Simulation summary

compound  space group  case  functional  result
monoclinic Ag1 Na1 Se4 Y2  P2/m, monoclinic  -3% uniaxial deformation along [010]  DFT-HSE06  frequency of the lowest Γ-point optical mode (negative values denote imaginary frequencies) 10.39 1/cm
tetragonal Mo1 V5  P4/mmm, tetragonal  -  PET-MAD-S 1.6 (machine-learned potential)  frequency of the lowest Γ-point optical mode (negative values denote imaginary frequencies) 95.47 1/cm
cubic In1 Pd1  Pm-3m, cubic  +1.6% uniaxial deformation along [110]  SevenNet-l3i5 (machine-learned potential)  frequency of the lowest Γ-point optical mode (negative values denote imaginary frequencies) 121.4 1/cm
tetragonal Al1 Ni1 P1  P4/nmm, tetragonal  -  DFT-PBEsol  frequency of the lowest Γ-point optical mode (negative values denote imaginary frequencies) 101.1 1/cm
Ta4Pd5Pt  Cmmm  -  DFT-HSE06  frequency of the lowest Γ-point optical mode (negative values denote imaginary frequencies) 78.45 1/cm
orthorhombic Al3 In1 P4  Amm2, orthorhombic  -  DFT-PBEsol  frequency of the lowest Γ-point optical mode (negative values denote imaginary frequencies) 63.53 1/cm; isotropic average of the lattice thermal conductivity tensor at 300 K 30.21 W m-1 K-1; direction-averaged lattice contribution to the thermal conductivity at 300 K with every element isotopically pure 30.27 W m-1 K-1
tetragonal Au1 In2 Ti1  P4/mmm, tetragonal  -  SevenNet-0 (machine-learned potential)  frequency of the lowest Γ-point optical mode (negative values denote imaginary frequencies) 33.39 1/cm
tetragonal Ag1 Cu8  I4/mmm, tetragonal  -  MACE-MPA-0 (machine-learned potential)  frequency of the lowest Γ-point optical mode (negative values denote imaginary frequencies) 110.2 1/cm
stannite Cu<sub>2</sub>CdSiTe<sub>4</sub>  -  ε<sub>biax</sub> = +1% in the (001) plane  DFT-PBEsol  frequency of the lowest Γ-point optical mode (negative values denote imaginary frequencies) 41.71 1/cm
tetragonal Pd1 Ta1  P4/nmm, tetragonal  ε<sub>biax</sub> = -1.5% in the (001) plane  DFT-r2SCAN  frequency of the lowest Γ-point optical mode (negative values denote imaginary frequencies) 133.3 1/cm
tetragonal Pd1 Pt3  I4/mmm, tetragonal  ε<sub>biax</sub> = -1.5% in the (001) plane  DFT-r2SCAN  frequency of the lowest Γ-point optical mode (negative values denote imaginary frequencies) 98.87 1/cm
AlNbO4  F-43m  -  r2SCAN+D3(BJ)-ATM  frequency of the lowest Γ-point optical mode (negative values denote imaginary frequencies) 29.16 1/cm; average high-frequency dielectric constant 2.224; directionally averaged long-wavelength refractive index 1.491; signed birefringence (n<sub>ε</sub> − n<sub>ω</sub>) 0.000
cubic Ni3 Pb1  Pm-3m, cubic  same cell size and shape as Pt<sub>3</sub>Pb  DFT-PBEsol  frequency of the lowest Γ-point optical mode (negative values denote imaginary frequencies) -83.83 1/cm
tetragonal Ag1 Si3 Sr1  I4mm, tetragonal  ε<sub>biax</sub> = -1.2% in the (110) plane  DFT-PBEsol  frequency of the lowest Γ-point optical mode (negative values denote imaginary frequencies) 98.38 1/cm
tetragonal Cu1 Pt2 W1  P4/mmm, tetragonal  -  SG4  frequency of the lowest Γ-point optical mode (negative values denote imaginary frequencies) 102.5 1/cm
hexagonal thallium cobalt trichloride  P6<sub>3</sub>/mmc, hexagonal  -  DFT-PBEsol  frequency of the lowest Γ-point optical mode (negative values denote imaginary frequencies) -138.0 1/cm